formula & space group & functional & result \\
\hline
C$_{11}$H$_{14}$N$_{2}$O$_{4}$ & P2$_{1}$, no. 4 & r2SCAN+rVV10 & stiffness coefficient c$_{11}$ 16.1 GPa; stiffness coefficient c$_{12}$ 8.2 GPa; stiffness coefficient c$_{13}$ 12.5 GPa; stiffness coefficient c$_{22}$ 32.4 GPa; stiffness coefficient c$_{23}$ 12.1 GPa; stiffness coefficient c$_{33}$ 23.1 GPa \\
SrAl2Ge2O8 & P-3 & r2SCAN & stiffness coefficient c$_{11}$ 162 GPa; stiffness coefficient c$_{12}$ 79.7 GPa; stiffness coefficient c$_{13}$ 54.4 GPa; stiffness coefficient c$_{33}$ 132 GPa; stiffness coefficient c$_{44}$ 30.2 GPa; stiffness coefficient c$_{14}$ 1.1 GPa \\
Cu$_{2}$Nb$_{8}$O$_{21}$ & C2/m, no. 12 & r2SCAN & stiffness coefficient c$_{46}$ -1.6 GPa \\
GaMn$_2$YC & Cmcm, #63 & r2SCAN & stiffness coefficient c$_{11}$ 175 GPa; stiffness coefficient c$_{12}$ 63.0 GPa; stiffness coefficient c$_{13}$ 70.1 GPa; stiffness coefficient c$_{22}$ 162 GPa; stiffness coefficient c$_{23}$ 33.5 GPa; stiffness coefficient c$_{33}$ 177 GPa \\
Sc$_{3}$ZrRu & C2/m, no. 12 & r2SCAN & stiffness coefficient c$_{11}$ 107 GPa; stiffness coefficient c$_{12}$ 47.1 GPa; stiffness coefficient c$_{13}$ 46.3 GPa; stiffness coefficient c$_{22}$ 176 GPa; stiffness coefficient c$_{23}$ 55.3 GPa; stiffness coefficient c$_{33}$ 146 GPa \\
ScO2 & C2/m & r2SCAN & stiffness coefficient c$_{44}$ 112 GPa; stiffness coefficient c$_{55}$ 135 GPa; stiffness coefficient c$_{66}$ 86.8 GPa; stiffness coefficient c$_{15}$ -47.8 GPa; stiffness coefficient c$_{25}$ 19.0 GPa; stiffness coefficient c$_{35}$ 2.3 GPa \\
YNiSi$_{3}$ & Cmmm, no. 65 & r2SCAN & stiffness coefficient c$_{11}$ 251 GPa; stiffness coefficient c$_{12}$ 74.0 GPa; stiffness coefficient c$_{13}$ 51.0 GPa; stiffness coefficient c$_{22}$ 319 GPa; stiffness coefficient c$_{23}$ 64.2 GPa; stiffness coefficient c$_{33}$ 223 GPa \\
Au$_{4}$Ga$_{3}$Sb$_{3}$ & P3m1, no. 156 & r2SCAN & stiffness coefficient c$_{11}$ 106 GPa; stiffness coefficient c$_{12}$ 74.1 GPa; stiffness coefficient c$_{13}$ 73.3 GPa; stiffness coefficient c$_{33}$ 114 GPa; stiffness coefficient c$_{44}$ 6.7 GPa; stiffness coefficient c$_{14}$ -2.9 GPa \\
TaNb2Co9 & R-3m & r2SCAN & stiffness coefficient c$_{11}$ 364 GPa; stiffness coefficient c$_{12}$ 228 GPa; stiffness coefficient c$_{13}$ 139 GPa; stiffness coefficient c$_{33}$ 448 GPa; stiffness coefficient c$_{44}$ 75.5 GPa; stiffness coefficient c$_{14}$ -46.9 GPa \\
Ag$_{2}$PdO$_{2}$ & Immm, no. 71 & r2SCAN & stiffness coefficient c$_{44}$ 9.0 GPa; stiffness coefficient c$_{55}$ 11.1 GPa; stiffness coefficient c$_{66}$ 10.0 GPa \\
Ca$_{2}$GaNbO$_{6}$ & C2/m, no. 12 & r2SCAN & stiffness coefficient c$_{46}$ 6.6 GPa \\
Sc$_{2}$Zr$_{3}$Zn$_{2}$ & R3m, no. 160 & r2SCAN & stiffness coefficient c$_{11}$ 155 GPa; stiffness coefficient c$_{12}$ 52.3 GPa; stiffness coefficient c$_{13}$ 45.1 GPa; stiffness coefficient c$_{33}$ 173 GPa; stiffness coefficient c$_{44}$ 36.5 GPa; stiffness coefficient c$_{14}$ 16.4 GPa \\
Ca$_{2}$Pd$_{6}$Sn & C2/m, no. 12 & r2SCAN & stiffness coefficient c$_{44}$ 19.2 GPa; stiffness coefficient c$_{55}$ 43.3 GPa; stiffness coefficient c$_{66}$ 40.6 GPa; stiffness coefficient c$_{15}$ 3.2 GPa; stiffness coefficient c$_{25}$ -2.9 GPa; stiffness coefficient c$_{35}$ 3.4 GPa \\
Bi(HSeO$_{3}$)(SeO$_{3}$) & Cc, no. 9 & r2SCAN+rVV10 and r2SCAN & stiffness coefficient c$_{46}$ 1.0 GPa \\
Sc4PtGa12 & Im-3m & r2SCAN & stiffness coefficient c$_{11}$ 176 GPa; stiffness coefficient c$_{12}$ 58.0 GPa; stiffness coefficient c$_{44}$ 53.7 GPa \\
Y$_{2}$NiAuGa$_{4}$ & Amm2, no. 38 & r2SCAN & stiffness coefficient c$_{44}$ 52.9 GPa; stiffness coefficient c$_{55}$ 62.4 GPa; stiffness coefficient c$_{66}$ 88.0 GPa \\
Fe2Pt5 & C2/c & r2SCAN & stiffness coefficient c$_{44}$ 53.0 GPa; stiffness coefficient c$_{55}$ 91.8 GPa; stiffness coefficient c$_{66}$ 63.3 GPa; stiffness coefficient c$_{15}$ -3.8 GPa; stiffness coefficient c$_{25}$ -9.4 GPa; stiffness coefficient c$_{35}$ -5.4 GPa \\
C$_{13}$H$_{11}$NO$_{5}$ & P$\bar{1}$, no. 2 & r2SCAN+rVV10 & stiffness coefficient c$_{45}$ 1.5 GPa; stiffness coefficient c$_{46}$ 1.5 GPa; stiffness coefficient c$_{56}$ 1.0 GPa \\
YPS$_{4}$ (yttrium thiophosphate) & P$\bar{1}$, no. 2 & r2SCAN+rVV10 & stiffness coefficient c$_{11}$ 73.5 GPa; stiffness coefficient c$_{12}$ 12.1 GPa; stiffness coefficient c$_{13}$ 15.2 GPa; stiffness coefficient c$_{22}$ 63.5 GPa; stiffness coefficient c$_{23}$ 8.5 GPa; stiffness coefficient c$_{33}$ 23.9 GPa \\
Hf$_{2}$TiPd$_{4}$P$_{4}$ & Pm, no. 6 & r2SCAN & stiffness coefficient c$_{44}$ 75.9 GPa; stiffness coefficient c$_{55}$ 63.5 GPa; stiffness coefficient c$_{66}$ 86.5 GPa; stiffness coefficient c$_{15}$ 4.7 GPa; stiffness coefficient c$_{25}$ -6.0 GPa; stiffness coefficient c$_{35}$ 7.3 GPa \\
rock-salt lanthanum monosulphide & Fm$\bar{3}$m, no. 225 & r2SCAN+rVV10 & stiffness coefficient c$_{11}$ 212 GPa; stiffness coefficient c$_{12}$ 25.9 GPa; stiffness coefficient c$_{44}$ 23.4 GPa \\
tetragonal chromium monoboride & - & r2SCAN & stiffness coefficient c$_{11}$ 524 GPa; stiffness coefficient c$_{12}$ 126 GPa; stiffness coefficient c$_{13}$ 128 GPa; stiffness coefficient c$_{33}$ 648 GPa; stiffness coefficient c$_{44}$ 245 GPa; stiffness coefficient c$_{66}$ 298 GPa \\
Ba2Cu2HfSe5 & C2/m & r2SCAN+rVV10 & stiffness coefficient c$_{44}$ 25.9 GPa; stiffness coefficient c$_{55}$ 30.7 GPa; stiffness coefficient c$_{66}$ 38.5 GPa; stiffness coefficient c$_{15}$ 2.7 GPa; stiffness coefficient c$_{25}$ 1.5 GPa; stiffness coefficient c$_{35}$ -0.2 GPa \\
MgMn2V4O12 & C2 & r2SCAN+U & stiffness coefficient c$_{44}$ 29.2 GPa; stiffness coefficient c$_{55}$ 32.6 GPa; stiffness coefficient c$_{66}$ 43.7 GPa; stiffness coefficient c$_{15}$ 12.8 GPa; stiffness coefficient c$_{25}$ -1.7 GPa; stiffness coefficient c$_{35}$ -4.9 GPa \\